Crystal & Space group & Case & Theory & Remark & Net magnetic moment [μB/atom] \\
\hline
orthorhombic Mg$_{4}$TeSe$_{3}$ & Pmn2$_{1}$ & - & r2SCAN meta-GGA & - & 0.00 \\
tetragonal ZrNi$_{2}$O$_{4}$ & P4$_{1}$ & - & r²SCAN+U & - & 0.00 \\
trigonal Re$_{2}$Zn$_{4}$Te$_{5}$O$_{26}$ & P-3 & - & r²SCAN+rVV10 & - & 0.00 \\
monoclinic Ga$_{5}$In$_{7}$O$_{18}$ & Cm & - & r2SCAN meta-GGA & - & 0.00 \\
monoclinic ZrCd$_{2}$Na$_{3}$O$_{6}$ & C2/m & - & r2SCAN meta-GGA & - & 0.08 \\
In3P2 & Cm & - & r²SCAN+rVV10 & - & 0.00 \\
orthorhombic ZnNiRuTi & Pmmm & on the lattice of ScRuNiZn & optPBE-vdW & - & 0.00 \\
rhombohedral Ag$_{3}$TeSe & R32 & - & r2SCAN meta-GGA & - & 0.00 \\
CrTi2O5 & P-1 & - & r²SCAN+U & - & 0.00 \\
Mn4Nb2O9 & P-3c1 & - & BLYP & in its own antiferromagnetic order & 0.00 \\
monoclinic VLiO$_{3}$ & Cc & - & r2SCAN meta-GGA & - & 0.00 \\
tetragonal Ga$_{2}$CoHf & I4mm & - & r2SCAN meta-GGA & - & 0.00 \\
rhombohedral ZrMnCl$_{6}$ & R-3 & - & r²SCAN+U+rVV10 & - & 0.00 \\
cubic AgNa$_{7}$Te$_{4}$ & P-43m & - & r²SCAN+rVV10 & - & 0.00 \\
NpPuS3 & Pnma & - & r2SCAN meta-GGA & - & 1.80 \\
tetragonal RuLaBaO$_{4}$ & I4mm & - & DFT (PBEsol) & - & 0.06 \\
K2CuNbSe4 & Fddd & - & HSEsol & - & 0.00 \\
rhombohedral Sc$_{2}$C$_{3}$N$_{6}$ & R-3c & - & r2SCAN meta-GGA & - & 0.00 \\
monoclinic Sr$_{2}$GeTe$_{2}$Se$_{2}$ & P2$_{1}$/m & - & r²SCAN+rVV10 & - & 0.00 \\
orthorhombic UYPo$_{4}$ & Imm2 & - & r²SCAN+rVV10 & - & 0.00 \\
hexagonal RhFeO$_{3}$ & P6$_{3}$/mmc & - & r²SCANh & - & 0.00 \\
monoclinic MnCrSi$_{2}$ & P2$_{1}$ & - & r2SCAN meta-GGA & - & 0.75 \\
rhombohedral Bi$_{2}$Eu$_{3}$ & R-3c & - & TASK & - & 4.20 \\
orthorhombic Pt$_{3}$CrAs$_{2}$ & Ibam & - & DFT (PBEsol) & not the ground state & 0.32 \\
monoclinic RhRb$_{2}$O$_{4}$ & C2/m & - & r2SCAN meta-GGA & - & 0.00 \\
Gd$_{2}$Pb$_{2}$O$_{7}$ pyrochlore & - & - & r2SCAN meta-GGA & - & 0.00 \\
Li8LuScTi4Te13 & P3m1 & - & r2SCAN meta-GGA & the magnetic order is undecided & 0.15 \\
orthorhombic V$_{2}$MnO$_{5}$ & Cmcm & - & HSE06 hybrid DFT & - & 0.00 \\
rhombohedral Fe$_{9}$Zr$_{2}$La & R-3m & - & r2SCAN meta-GGA & - & 1.54 \\
AlB2-type UB$_{2}$ & - & - & revPBE & - & 0.00 \\
Ni3Pt4Cu & P4/mmm & +3% uniaxial strain along [001], other dimensions held & r2SCAN meta-GGA & - & 0.53 \\
tetragonal RuNiYP$_{2}$ & I-4m2 & - & r2SCAN meta-GGA & - & 0.00 \\